DFT results

When Ni2MoS5 (P2_1/m, no. 11) is calculated with r2SCAN+rVV10, the conventional cell volume (Z = 4) is 522.9 Å³. When TaTi3Cu3 (P6mm, no. 183) is calculated with PBEsol, the cell volume V (7 atoms) is 100.5 Å³.